When Li on Mg's site in akimotoite (MgSiO3) in R-3 is calculated with r2SCAN with HSE06 band edges (remark: further charges may be stable), the unpaired electrons (charge 0) is 1 and the unpaired electrons (charge -1) is 0.00.
We ran r2SCAN with HSE06 band edges on a nitrogen substitutional on oxygen in cubic barium stannate and found that its unpaired electrons (charge +1) is 2, its unpaired electrons (charge 0) is 1 and its unpaired electrons (charge -1) is 0.00.
We ran r2SCAN with HSE06 band edges on O vacancy in double perovskite Ba2MgWO6 in Fm-3m (remark: further charges may be stable) and found that its unpaired electrons (charge +2) is 0.00 and its unpaired electrons (charge +1) is 1.
When Si on O's site in rutile TiO2 in P42/mnm is calculated with r2SCAN with HSE06 band edges (remark: further charges may be stable), the unpaired electrons (charge +4) is 0.00 and the unpaired electrons (charge +3) is 1.
When an oxygen monovacancy in indium molybdenum oxide In₆MoO₁₂ in R3̄, rhombohedral (at (0.02, 0.18, 0.88), Wyckoff 18f) is calculated with r2SCAN with HSE06 band edges (remark: further charges may be stable), the unpaired electrons (charge +2) is 0.00 and the unpaired electrons (charge +1) is 1.
We ran r2SCAN with HSE06 band edges on Li on Cd's site in MgCd7O8 in P3m1 (site 1b at 1/3 2/3 0.49) and found that its unpaired electrons (charge +1) is 0.00, its unpaired electrons (charge 0) is 1 and its unpaired electrons (charge -1) is 0.00.
We ran r2SCAN with HSE06 band edges on a lithium substitutional on calcium in CaMgGe₂O₆ in C2/c, monoclinic and found that its unpaired electrons (charge +2) is 1, its unpaired electrons (charge +1) is 0.00, its unpaired electrons (charge 0) is 1 and its unpaired electrons (charge -1) is 0.00.